Calculations on KSmS2(0001) grown on Ag2BaGeS4(100) with r²SCAN+rVV10 yield a work of separation of 0.23 J m-2, a d_min (film–substrate) of 3.29 Å and an interface dipole Δ of -1.95 eV. With r²SCAN+rVV10, we obtain for La2O2S(0001) grown on Y2Ge2O7(100) a work of separation of 1.44 J m-2, a d_min (film–substrate) of 1.74 Å and an interface dipole Δ of -0.09 eV. With r²SCAN+rVV10, we obtain for monoclinic MoTe2(001) grown on CoSi(111) a work of separation of 1.80 J m-2, a d_min (film–substrate) of 2.35 Å and a Φ(MoTe2) − Φ(CoSi) of -0.07 eV. With r²SCAN+rVV10, we obtain for NaF(100) grown on polar orthorhombic ZrO2(100) a work of separation of 0.813 J m-2, a d_min (film–substrate) of 2.17 Å and an interface dipole Δ of -2.73 eV. With r²SCAN+rVV10, we obtain for the Rh(111)/rhombohedral perovskite-structured LaAlO3(10−14) interface (remark: this method failed a lab check: a work of adhesion's change between two substrates) a work of separation of 1.44 J m-2, an adhesion work (no more than twice the surface energy of the metal) of 1.44 J m-2 and an angle of contact of 117 deg. With r²SCAN+rVV10, we obtain for TiB2(0001) grown on Ti3O(0001) a work of separation of 9.32 J m-2, a d_min (film–substrate) of 2.35 Å and a Φ(TiB2) − Φ(Ti3O) of 1.64 eV. With r²SCAN+rVV10, we obtain for TiAlN2(001) [rock salt (100)] grown on GeF2(011) (remark: this method failed a lab check: work of separation) a work of separation of 1.47 J m-2. Calculations on the Ce(111)/scheelite-structured LiYF4(112) interface with r²SCAN+rVV10 (remark: this method failed a lab check: a work of adhesion's change between two substrates) yield a work of separation of 0.73 J m-2, an adhesion work (no more than twice the surface energy of the metal) of 0.73 J m-2 and an angle of contact of 119 deg. Calculations on MoO3(100) grown on TiO2(112) (I41/amd) with r²SCAN+rVV10 yield a work of separation of 0.52 J m-2, a d_min (film–substrate) of 2.35 Å and an interface dipole Δ of -1.07 eV. Calculations on Sn(100) grown on VFeSb(110) with r²SCAN+rVV10 (remark: this method failed a lab check: work of separation) yield a work of separation of 1.80 J m-2. With r²SCAN+rVV10, we obtain for Pm-3n Nb3Sn(110) on F-43m GaP(110) (remark: this method failed a lab check: work of separation) a work of separation of 3.85 J m-2. With r²SCAN+rVV10, we obtain for RuAl(100) grown on Ag(100), coincidence cell 4 a work of separation of 3.71 J m-2, a d_min (film–substrate) of 2.84 Å and a Φ(RuAl) − Φ(Ag) of 0.0439 eV. With r²SCAN+rVV10, we obtain for CdSiAs2(101) grown on LiRhO2(10-14) a work of separation of 0.82 J m-2, a d_min (film–substrate) of 2.20 Å and an interface dipole Δ of 0.24 eV. With r²SCAN+rVV10, we obtain for Pt(111) grown on CuAl(001), coincidence cell 3 a work of separation of 4.14 J m-2, a d_min (film–substrate) of 2.33 Å and a Φ(Pt) − Φ(CuAl) of 1.72 eV. Calculations on MgAs4(100) grown on MoO3(100) with r²SCAN+rVV10 yield a work of separation of 0.51 J m-2, a d_min (film–substrate) of 1.95 Å and an interface dipole Δ of -2.17 eV. With r²SCAN+rVV10, we obtain for R-3m Sb2Te3(0001) on Pbca ZnSb(001) a work of separation of 0.25 J m-2, a d_min (film–substrate) of 2.83 Å and an interface dipole Δ of 0.02 eV.